HfCu6Si2 (P4/mmm)
functional: r²SCAN
interband ε_2 at 0.5 eV: 87
interband ε_2 at 0.75 eV: 58
interband ε_2 at 1 eV: 36
interband ε_2 at 1.25 eV: 26
interband ε_2 at 1.5 eV: 20
interband ε_2 at 2 eV: 11

Ce2Al3Ge4 (Cmce)
functional: r²SCAN
worst-axis ρ_0λ: 55.4 ×10⁻¹⁶ Ω m²
spin polarization of the current: -24 %

TiFeMo (Imma)
functional: GGA-PBEsol
lowest Γ-point phonon frequency excluding acoustic modes (imaginary reported as negative): 102.8 cm⁻¹

K2PuAl2Sb4 (C2/m)
functional: r²SCAN+rVV10
energy above the convex hull: 42 meV per atom
cohesive energy of the solid: 3.24 eV per atom
ρ: 5.05 g/cm^3
formation energy with SOC: -0.553 eV per atom

CsAgO (001) surface (I4/mmm), CsAgO termination above CsAgO, from the bulk band edges
functional: r²SCAN+rVV10
surface ionisation energy: 3.8 eV

Sb4MnSe8 (R-3m), +2.4% biaxial strain in the (0001) plane
functional: GGA-PBEsol
mean density of states in a window of roughly ±0.4 eV centred on E_F: 0.416 states/eV per atom
spin polarization near the Fermi level: 14.26 %
largest local spin magnetic moment μ_spin: 3.749 μB
strain energy E_s: 7.136 meV per atom
average in-plane normal stress (+ tensile, − compressive): 1.891 GPa

MnIrSi (001) surface (Pnma)
functional: r²SCAN
E_surf: 2.0 J/m2

TmScIn (21-30) surface (P63/mmc)
functional: r²SCAN
vacuum work function: 3.5 eV